DFT results

crystal & space group & theory & result \\
\hline
MgAu$_{2}$(SO$_{4}$)$_{4}$ & Fdd2, no. 43 & r²SCAN & Fröhlich polaron coupling constant for holes 6.29; effective longitudinal optical phonon frequency 64 meV \\
Ta2Co2GaSb & I-42d & r²SCAN & Fröhlich polaron coupling constant for holes 0.294; polaron binding energy E$_{p}$ (holes) 12 meV; polaronic hole mass 0.81 mₑ; effective longitudinal optical phonon frequency 40 meV \\
ZnTiO$_{3}$ (zinc metatitanate) & Cmc2$_{1}$, no. 36 & r²SCAN & Fröhlich polaron coupling constant for holes 3.91; polaron binding energy E$_{p}$ (holes) 274 meV; effective longitudinal optical phonon frequency 66 meV \\
ZnP & Pbca, no. 61 & r²SCAN & Fröhlich polaron coupling constant for holes 0.336; polaron binding energy E$_{p}$ (holes) 9.7 meV; polaronic hole mass 0.44 mₑ; effective longitudinal optical phonon frequency 29 meV \\
Rb₂AgNbSe₄ & #70 & r2SCAN+rVV10 and r2SCAN & Fröhlich polaron coupling constant for holes 3.03; polaron binding energy E$_{p}$ (holes) 43 meV; polaronic hole mass 2.6 mₑ; effective longitudinal optical phonon frequency 14 meV \\
ScHfTaO6 & P42nm & r²SCAN & Fröhlich polaron coupling constant for holes 3.33; polaron binding energy E$_{p}$ (holes) 295 meV; polaronic hole mass 4.2 mₑ; effective longitudinal optical phonon frequency 85 meV \\
Cu2BeSiS4 & I-42m & r²SCAN & Fröhlich polaron coupling constant for holes 0.508; polaron binding energy E$_{p}$ (holes) 31 meV; polaronic hole mass 0.93 mₑ; effective longitudinal optical phonon frequency 61 meV \\
α-bismuth octaborate & - & r²SCAN & Fröhlich polaron coupling constant for holes 5.54; effective longitudinal optical phonon frequency 62 meV \\
Ge$_{2}$SiS$_{4}$ & P2$_{1}$/c, no. 14 & r2SCAN+rVV10 and r2SCAN & Fröhlich polaron coupling constant for holes 2.72; polaron binding energy E$_{p}$ (holes) 78 meV; polaronic hole mass 4.3 mₑ; effective longitudinal optical phonon frequency 27 meV \\